First-principles data

Task: estimate the r2SCAN result for W$_{2}$Mo$_{2}$P$_{5}$As$_{3}$ in Cm.
Answer: volume 16 Å³/atom

Q: What does r2SCAN give for Fr$_{3}$YbF$_{6}$ in R$\bar{3}$m?
A: The distance to the next valence band of its spin is 0.00 eV and the distance to the valence top of the other spin is 0.96 eV.

Q: What does r2SCAN+U give for Cu$_{2}$CoMn$_{3}$(PO$_{4}$)$_{6}$ in P1?
A: The electron effective mass is 4.90 m_e.

Task: estimate the r2SCAN result for CaFeRhGe$_{2}$ in I$\bar{4}$m2.
Answer: field gradient Vzz (Rh) 1.02 ×10²¹ V/m², field gradient's asymmetry (Rh) 0.79, field gradient Vzz (Ge) 6.31 ×10²¹ V/m², field gradient's asymmetry (Ge) 0.77, quadrupole coupling size (Ge) 29.9 MHz and highest NQR line (Ge) 4.73 MHz

Task: estimate the r2SCAN + SOC result for valence-band holes in hexagonal Pr$_{2}$O$_{3}$.
Answer: Seebeck coefficient at 300 K (doping 1e+18 per cm³) 721 μV/K, Seebeck coefficient at 300 K (doping 1e+19 per cm³) 524 μV/K, Seebeck coefficient at 300 K (doping 1e+20 per cm³) 339 μV/K and Seebeck coefficient at 300 K (doping 1e+21 per cm³) 190 μV/K

Task: estimate the PBEsol result for Ba$_{2}$AuO$_{2}$Cl in R$\bar{3}$m.
Answer: lowest optical phonon at the zone centre (negative if imaginary) 42.77 cm⁻¹, mean electronic relative permittivity 3.795, long-wavelength refractive index (mean over directions) 1.948 and birefringence (extraordinary less ordinary index) -0.018

Task: estimate the r2SCAN+rVV10 result for Ta2MoSe4S2 in P3m1.
Answer: magnetisation 0.095 T and spin polarisation at Fermi level -23 %

Task: estimate the r2SCAN result for ScAgIn in P$\bar{6}$m2.
Answer: states at the Fermi level per eV per atom of its element (Sc 3d) 1.13, states at the Fermi level per eV per atom of its element (Ag 4d) 0.056, states at the Fermi level per eV per atom of its element (In 5s) 0.022 and states at the Fermi level per eV per atom of its element (In 5p) 0.33

Q: What does r2SCAN give for a neutral tantalum vacancy defect (Vac$_{\mathrm{Ta}}$) in Ta$_{3}$Ni$_{2}$Si in Fd$\bar{3}$m (tantalum chemical potential at its upper limit)?
A: The unrelaxed formation energy is 2.74 eV and the change of net moment is 0.0 μB.

Task: estimate the PET-MAD-S 1.6 (machine-learned potential) result for Be$_{2}$Hg$_{2}$STe$_{3}$ in Pmm2.
Answer: lowest optical phonon at the zone centre (negative if imaginary) 14.88 cm⁻¹

Task: estimate the HSE06 result for an antimony substitutional on phosphorus (Sb$_{\mathrm{P}}$) (site 2 of 4) in InGa$_{3}$P$_{3}$As in Cm (1-in-12 replacement) (remark: doubtful: it includes the strain energy of another functional's geometry).
Answer: substitution energy 0.8 eV

Task: estimate the r2SCAN with HSE06 band edges result for a barium substitutional on rubidium (Ba$_{\mathrm{Rb}}$) in Rb$_{2}$In$_{2}$(Te$_{4}$O$_{10}$)(TeO$_{3}$)$_{2}$ in P$\bar{1}$ (growth conditions giving the lowest defect formation energy).
Answer: formation energy with Fermi level at valence band top (charge +1) -1.98 eV and formation energy with Fermi level at valence band top (charge -1) 4.48 eV